First-principles data

NiCu2 [P-3m1] by r²SCAN → energy above the hull (EAH) 21 meV/atom, E_coh 4.13 eV atom⁻¹, D(EF) 0.47 per eV per atom, band-structure Sommerfeld coefficient γ_band 3.30 mJ/(mol K²), mass density 9.31 g/cm3
Sr2Mg3Al [R-3m] by r²SCAN → energy above the hull (EAH) 30 meV/atom, E_coh 2.18 eV atom⁻¹, D(EF) 0.67 per eV per atom, band-structure Sommerfeld coefficient γ_band 9.54 mJ/(mol K²), mass density 2.62 g/cm3
V4WRh5 [Pmmm] by r²SCAN → energy above the hull (EAH) 51 meV/atom, E_coh 5.73 eV atom⁻¹, D(EF) 0.87 per eV per atom, band-structure Sommerfeld coefficient γ_band 20.4 mJ/(mol K²), mass density 10.91 g/cm3, DFT+SOC formation energy -0.339 eV atom⁻¹
K3NpSn2S6 [C2/m] by r2SCAN+rVV10 → energy above the hull (EAH) 33 meV/atom, E_coh 4.01 eV atom⁻¹, D(EF) 0.28 per eV per atom, band-structure Sommerfeld coefficient γ_band 8.0 mJ/(mol K²), mass density 4.16 g/cm3, DFT+SOC formation energy -1.251 eV atom⁻¹
CaY4Pd15 [P4/mmm] by r²SCAN → energy above the hull (EAH) 11 meV/atom, E_coh 4.81 eV atom⁻¹, D(EF) 0.45 per eV per atom, band-structure Sommerfeld coefficient γ_band 21.4 mJ/(mol K²), mass density 9.64 g/cm3
CaLa2Pd4Ga3 [P-4m2] by r²SCAN → energy above the hull (EAH) 65 meV/atom, E_coh 4.29 eV atom⁻¹, D(EF) 0.64 per eV per atom, band-structure Sommerfeld coefficient γ_band 15.0 mJ/(mol K²), mass density 7.52 g/cm3
Cu2HgGeTe2S2 [Fmm2] by r²SCAN → energy above the hull (EAH) 81 meV/atom, E_coh 3.04 eV atom⁻¹, D(EF) 0.02 per eV per atom, band-structure Sommerfeld coefficient γ_band 0.40 mJ/(mol K²), mass density 6.18 g/cm3, DFT+SOC formation energy -0.214 eV atom⁻¹
Sr2PdZnAl6 [R-3] by r²SCAN → energy above the hull (EAH) 93 meV/atom, E_coh 3.43 eV atom⁻¹, D(EF) 0.20 per eV per atom, band-structure Sommerfeld coefficient γ_band 4.8 mJ/(mol K²), mass density 3.87 g/cm3
L21 YAg2In by r²SCAN → energy above the hull (EAH) 0.0 meV/atom, E_coh 3.47 eV atom⁻¹, D(EF) 0.34 per eV per atom, band-structure Sommerfeld coefficient γ_band 3.16 mJ/(mol K²), mass density 8.29 g/cm3
Y4Rh3Pd [P4/mmm] by r²SCAN → energy above the hull (EAH) 10 meV/atom, E_coh 5.49 eV atom⁻¹, D(EF) 0.53 per eV per atom, band-structure Sommerfeld coefficient γ_band 9.92 mJ/(mol K²), mass density 7.89 g/cm3
Ag4InGa3 [Imm2] by r²SCAN → energy above the hull (EAH) 120 meV/atom, E_coh 2.71 eV atom⁻¹, D(EF) 0.33 per eV per atom, band-structure Sommerfeld coefficient γ_band 6.24 mJ/(mol K²), mass density 8.40 g/cm3
Cr2MnRu [Pmmm] by r²SCAN → energy above the hull (EAH) 56 meV/atom, E_coh 4.15 eV atom⁻¹, D(EF) 0.63 per eV per atom, band-structure Sommerfeld coefficient γ_band 5.88 mJ/(mol K²), mass density 8.03 g/cm3
CuPd2PtO6 [Cmmm] by r²SCAN → energy above the hull (EAH) 28 meV/atom, E_coh 4.07 eV atom⁻¹, D(EF) 0.13 per eV per atom, band-structure Sommerfeld coefficient γ_band 3.1 mJ/(mol K²), mass density 8.55 g/cm3, DFT+SOC formation energy -0.592 eV atom⁻¹
SrCa6Mg6 [Immm] by r²SCAN → energy above the hull (EAH) 54 meV/atom, E_coh 1.93 eV atom⁻¹, D(EF) 0.80 per eV per atom, band-structure Sommerfeld coefficient γ_band 24.7 mJ/(mol K²), mass density 1.79 g/cm3
NbRu3Ge2 [P4/mmm] by r²SCAN → energy above the hull (EAH) 113 meV/atom, E_coh 5.77 eV atom⁻¹, D(EF) 0.56 per eV per atom, band-structure Sommerfeld coefficient γ_band 7.98 mJ/(mol K²), mass density 10.48 g/cm3
SrCaRh4 [F-43m] by r²SCAN → energy above the hull (EAH) 18 meV/atom, E_coh 4.62 eV atom⁻¹, D(EF) 1.21 per eV per atom, band-structure Sommerfeld coefficient γ_band 17.10 mJ/(mol K²), mass density 8.16 g/cm3
Nb8Au [I4/mmm] by r²SCAN → energy above the hull (EAH) 3 meV/atom, E_coh 6.16 eV atom⁻¹, D(EF) 0.81 per eV per atom, band-structure Sommerfeld coefficient γ_band 17.28 mJ/(mol K²), mass density 9.67 g/cm3, DFT+SOC formation energy -0.079 eV atom⁻¹
Y3AgCd3Ga2 [P-62m] by r²SCAN → energy above the hull (EAH) 0.0 meV/atom, E_coh 3.24 eV atom⁻¹, D(EF) 0.37 per eV per atom, band-structure Sommerfeld coefficient γ_band 7.83 mJ/(mol K²), mass density 7.04 g/cm3
NdZn11 [I41/amd] by r²SCAN → energy above the hull (EAH) 0.0 meV/atom, D(EF) 0.22 per eV per atom, band-structure Sommerfeld coefficient γ_band 6.2 mJ/(mol K²), mass density 7.72 g/cm3
Ta6WMo [I4/mmm] by r²SCAN → energy above the hull (EAH) 19 meV/atom, E_coh 7.74 eV atom⁻¹, D(EF) 1.06 per eV per atom, band-structure Sommerfeld coefficient γ_band 20.00 mJ/(mol K²), mass density 16.3 g/cm3, DFT+SOC formation energy -0.076 eV atom⁻¹
YHfNi2 [P4/mmm] by r²SCAN → energy above the hull (EAH) 54 meV/atom, E_coh 5.33 eV atom⁻¹, D(EF) 0.85 per eV per atom, band-structure Sommerfeld coefficient γ_band 8.00 mJ/(mol K²), mass density 9.13 g/cm3, DFT+SOC formation energy -0.389 eV atom⁻¹
CoRuO4 [Pnc2] by r2SCAN+U → energy above the hull (EAH) 63 meV/atom, D(EF) 0.36 per eV per atom, band-structure Sommerfeld coefficient γ_band 5.10 mJ/(mol K²), mass density 6.10 g/cm3
La8As3Te4S [R-3m] by r2SCAN+rVV10 → energy above the hull (EAH) 4 meV/atom, E_coh 5.47 eV atom⁻¹, D(EF) 0.40 per eV per atom, band-structure Sommerfeld coefficient γ_band 15.2 mJ/(mol K²), mass density 6.29 g/cm3, DFT+SOC formation energy -1.963 eV atom⁻¹
PrRhGe3 [I4mm] by r²SCAN → energy above the hull (EAH) 0.0 meV/atom, D(EF) 0.29 per eV per atom, band-structure Sommerfeld coefficient γ_band 3.45 mJ/(mol K²), mass density 7.82 g/cm3
Mg12RhIn3 [P4/mmm] by r²SCAN → energy above the hull (EAH) 40 meV/atom, E_coh 2.21 eV atom⁻¹, D(EF) 0.41 per eV per atom, band-structure Sommerfeld coefficient γ_band 15.5 mJ/(mol K²), mass density 3.66 g/cm3
Pr9Sb5O5 [P4/n] by r2SCAN+rVV10 (remark: 4f levels left out) → energy above the hull (EAH) 0.0 meV/atom, D(EF) 0.25 per eV per atom, band-structure Sommerfeld coefficient γ_band 11.4 mJ/(mol K²), mass density 6.63 g/cm3, DFT+SOC formation energy -2.372 eV atom⁻¹
Li2PtIn [F-43m] by r²SCAN → energy above the hull (EAH) 0.0 meV/atom, E_coh 3.44 eV atom⁻¹, D(EF) 0.34 per eV per atom, band-structure Sommerfeld coefficient γ_band 3.20 mJ/(mol K²), mass density 8.49 g/cm3, DFT+SOC formation energy -0.613 eV atom⁻¹
Ba3Al2GeSi [Imm2] by r²SCAN → energy above the hull (EAH) 0.0 meV/atom, E_coh 3.64 eV atom⁻¹, D(EF) 0.38 per eV per atom, band-structure Sommerfeld coefficient γ_band 6.30 mJ/(mol K²), mass density 4.22 g/cm3
CuMn3(PO4)4 [Pm] by r2SCAN+U → energy above the hull (EAH) 32 meV/atom, D(EF) 0.09 per eV per atom, band-structure Sommerfeld coefficient γ_band 5.0 mJ/(mol K²), mass density 3.78 g/cm3
BaNi2Ge2 [Pnma] by r²SCAN → energy above the hull (EAH) 0.0 meV/atom, E_coh 4.35 eV atom⁻¹, D(EF) 0.34 per eV per atom, band-structure Sommerfeld coefficient γ_band 3.95 mJ/(mol K²), mass density 6.48 g/cm3
MnPdZnGa [F-43m] by r²SCAN → energy above the hull (EAH) 51 meV/atom, E_coh 3.28 eV atom⁻¹, D(EF) 0.34 per eV per atom, band-structure Sommerfeld coefficient γ_band 3.20 mJ/(mol K²), mass density 8.59 g/cm3
CaC18 [P-62m] by r2SCAN+rVV10 → energy above the hull (EAH) 20 meV/atom, E_coh 7.44 eV atom⁻¹, D(EF) 0.13 per eV per atom, band-structure Sommerfeld coefficient γ_band 6.1 mJ/(mol K²), mass density 2.41 g/cm3